Calculated properties

crystal	functional	remark	electron barrier [eV]	hole barrier [eV]
ruthenium aluminide (100)/boron suboxide (10-11) contact	r2SCAN+rVV10 with HSE06 band edges	this method failed a lab check: a barrier's change between two metals on one substrate	1.43	1.37
palladium(100)/Cu2ZnGeTe4(001) contact	r2SCAN+rVV10 with HSE06 band edges	this method failed a lab check: a barrier's change between two metals on one substrate	0.22	0.17
hexagonal niobium nitride (10-10)/beryllium oxide (11-20) contact	r2SCAN+rVV10 with HSE06 band edges	this method failed a lab check: a barrier's change between two metals on one substrate	6.71	2.89
OsO2 on AlN(10-10)	r2SCAN with HSE06 band edges	this method failed its lab check	3.06	2.55